First-principles data

CdHg2Mg2Se5 (space group I-4m2) by LDA → unit cell volume 537.4 Å³, number of formula units Z 2
CdO6SeSr2 (space group Fm-3m) by SevenNet-0 (machine-learned potential) → cell volume (40 atoms) 529.1 Å³, volume per atom 13.23 Å³
GeB2ZrS3O3 (space group P1) by HSE06 → cell volume V (10 atoms) 176.8 Å³
CuGaIn2O5 (space group P-6m2) by r2SCAN → cell volume V (Z = 1) 112.3 Å³
L12 Pt3Ti (space group Pm-3m) by PBEsol → volume of the conventional unit cell (4 atoms) 59.30 Å³, volume per atom 14.82 Å³
Ni2GeO4 (nickel germanate) (space group Fd-3m) by r2SCAN+U → cell volume V 559.4 Å³, number of atoms in the cell 56
Lu11O48TaY12 (space group P1) by r2SCAN → unit cell volume (Z = 1) 897.8 Å³
C14H12Cl6Si2 (space group P-1) by rVV10 (remark: doubtful: the cell isn't fully relaxed) → unit cell volume 443.4 Å³, number of atoms in the cell 34